- C6H11BrO2 [P2_1/c, no. 14]: r²SCAN+rVV10 shifted to the HSE06 gap zero-frequency electronic refractive index 1.63, optical dielectric constant 2.67, index of refraction n for 589 nm light 1.65, static electronic birefringence 0.125, birefringence at 589 nm 0.133, constringence 53
- Na1 O8 Pd1 S2 [C2/m, no. 12]: r²SCAN shifted to the HSE06 gap zero-frequency electronic refractive index 1.93, optical dielectric constant 3.74, index of refraction n for 589 nm light 2.09, static electronic birefringence 0.191, birefringence at 589 nm 0.267, E_onset (direct absorption, α = 1/μm) 2.52 eV